DFT results

RPBE run on Ni3CuZn4 [P4/mmm], (001) surface (remark: relaxed again to a volume 8% larger than its try's) finished: adsorption energy of H by RPBE = 0.07 eV, adsorption energy of CH3 by RPBE = 0.97 eV, adsorption energy of H less that of CH3 by RPBE = -0.90 eV
r2SCAN run on calcium tin sulfide CaSnS2 [P4/mmm, tetragonal], cell parameters taken from CaSnSe2 finished: lowest optical phonon at the zone centre (negative if imaginary) = -125.9 cm⁻¹
r2SCAN run on barium iridium niobium oxide Ba2IrNbO6 [Fm-3m, cubic] finished: electron Frohlich coupling = 1.24, electron polaron binding = 81 meV, electron polaron mass = 0.54 m_e, hole Frohlich coupling = 2.40, hole polaron binding = 159 meV
r2SCAN run on Fe-Ni-Rh-In compound FeNiRh4In2 [P4/mmm, tetragonal] finished: magnetisation = 0.63 T
r2SCAN run on nickel zinc gallium boride Ni5Zn2GaB2 [P4/mbm, tetragonal] finished: width of hyperbolic range = 0.00 eV, mean interband ε2 from 800 to 2500 nm = 45
r2SCAN+rVV10 run on Mg2ZrSe4 [Cmmm] finished: density = 4.67 g/cm³, energy above competing phases = 30 meV/atom, cohesive energy = 4.40 eV/atom
r2SCAN run on YMgAl [P-62m] finished: resistivity times mean free path along worst axis = 101 ×10⁻¹⁶ Ω m²
r2SCAN+rVV10 run on lanthanum europium iodide LaEuI4 [C2/c, monoclinic] finished: nearest neighbours (Eu–I) = 3.29 Å, nearest neighbours (La–I) = 3.29 Å
r2SCAN + SOC run on Sr2SiSe2S2 [P21/m], electrons finished: Seebeck coefficient at 900 K (doping 1e+18 per cm³) = -638 μV/K, Seebeck coefficient at 900 K (doping 1e+19 per cm³) = -440 μV/K, Seebeck coefficient at 900 K (doping 1e+20 per cm³) = -250 μV/K, Seebeck coefficient at 900 K (doping 1e+21 per cm³) = -101 μV/K
r2SCAN+rVV10 run on NH4BeCl3 [P1, triclinic] finished: electron mass (at 27° from b) = 0.44 m_e, electron mass (at 9° from [01−1]) = 0.46 m_e, electron mass (at 11° from the normal to the bc plane) = 0.52 m_e
r2SCAN+rVV10 run on osmium oxide OsO4 [I-42m, tetragonal] finished: nearest neighbours (Os–O) = 1.70 Å
rVV10 run on GeSe [R-3m, rhombohedral], shear strain of +3.6% between the [1-100] and [11-20] directions finished: energy relative to the unstrained cell = 3.389 meV/atom, shear stress = 1.185 GPa
r2SCAN run on Mg-Ag-In compound Mg4Ag3In [P4/mmm, tetragonal] finished: elastic constant (C11) = 117 GPa, elastic constant (C12) = 15.2 GPa, elastic constant (C13) = 59.1 GPa, elastic constant (C33) = 70.1 GPa, elastic constant (C44) = 52.9 GPa, elastic constant (C66) = 11.4 GPa
r2SCAN run on Mn-Al compound Mn24Al5 [I-43m, cubic] finished: elastic constant (C11) = 182 GPa, elastic constant (C12) = 20.8 GPa, elastic constant (C44) = 50.8 GPa
r2SCAN with HSE06 band edges run on calcium tin oxide Ca6SnO8 [Fm-3m, cubic], H interstitial finished: emission width at 300 K (hole capture at charge -1) = 0.64 eV
HSE06 run on orthorhombic LaLuO3, Lu interstitial finished: transition level above valence band (0/-1) = 5.16 eV, transition level below conduction band (0/-1) = 1.21 eV
MACE-MPA-0 (machine-learned potential) run on rubidium silver bromide Rb3AgBr2 [I4/mmm, tetragonal] (remark: without LO-TO splitting) finished: highest zone-center phonon frequency = 86 cm-1
HSE06 run on Ga3Al3P4N2 [P3m1, trigonal] finished: calculated band gap = 0.6 eV
r2SCAN+rVV10 run on SnSbAs2 [Cm, monoclinic] finished: width of hyperbolic range = 0.57 eV, mean interband ε2 from 800 to 2500 nm = 24
r2SCAN run on SrScSi4N7 [P63mc] (remark: signs depend on the cell's orientation) finished: piezoelectric strain coefficient (d15) = 0.0 pC/N, piezoelectric strain coefficient (d31) = -0.4 pC/N, piezoelectric strain coefficient (d33) = 0.6 pC/N
r2SCAN+rVV10 run on Fm-3m YP(100) on Pnma Ir2Si(001) finished: work of separation = 2.56 J/m², shortest distance across = 2.30 Å, contact potential = -1.10 eV
r2SCAN run on Er-Cu-Ga compound ErCu2Ga2 [I4/mmm, tetragonal] finished: width of the hyperbolic range of photon energy = 0.00 eV, chroma C* = 24, lightness L* = 80, redness a* = 6, yellowness b* = 23, least plasma energy over polarisations = 5.99 eV
DD-RSH-CAM run on copper niobium oxide CuNbO3 [P2_1/c, monoclinic], Nb-on-Cu antisite defect finished: transition level above valence band (+4/+2) = 2.00 eV, transition level below conduction band (+4/+2) = 0.38 eV
HSE06 + SOC run on MgBe2Se3 [Cc], holes finished: Seebeck coefficient at 600 K (doping 1e+18 per cm³) = 620 μV/K, Seebeck coefficient at 600 K (doping 1e+19 per cm³) = 423 μV/K, Seebeck coefficient at 600 K (doping 1e+20 per cm³) = 238 μV/K, Seebeck coefficient at 600 K (doping 1e+21 per cm³) = 94 μV/K